Calculated properties

Ba3MnGe2O8 (space group P-3m1) was studied in HSE06 hybrid DFT, where its electronic part of the relative permittivity (ε_el) equals 3.48, its refractive index equals 1.87, its linear birefringence equals 0.062, its normal-incidence reflectance below the band gap equals 0.091 and its electronic dipole polarizability equals 23.3 Å³ per formula unit.